At the r²SCAN level, Ga<sub>5</sub>P<sub>2</sub>AsSb<sub>2</sub> (space group I-4m2) shows a unit cell volume (20 atoms) of 479.4 Å³.

According to r²SCAN, BC<sub>3</sub>N (space group P3m1) has a unit cell volume of 645.6 Å³ and a number of formula units Z of 16.

According to r²SCAN, TiRh<sub>3</sub> (space group P6<sub>3</sub>/mmc) has a unit cell volume (Z = 2) of 111.9 Å³.

According to optB88-vdW, BaLaPd<sub>2</sub>Ga<sub>2</sub> (space group P-3m1) has a unit cell volume of 149.4 Å³, a number of atoms in the cell of 6 and a volume per atom of 24.90 Å³.

According to r²SCAN, LiZnP<sub>3</sub>O<sub>9</sub> (space group P2<sub>1</sub>2<sub>1</sub>2<sub>1</sub>) has a unit cell volume of 614.9 Å³ and a number of atoms in the cell of 56.

According to r2SCAN+rVV10, Ba<sub>8</sub>AuBi<sub>5</sub> (space group I-4) has a unit-cell volume of 1172 Å³ and a number of atoms in the cell of 28.

According to r²SCAN, RbClO4 (space group I41/amd) has a unit cell volume (24 atoms) of 392.6 Å³ and a volume per atom of 16.36 Å³.

According to revTPSS, Ti2MoPd (space group P4/mmm) has a cell volume V (Z = 1) of 61.68 Å³.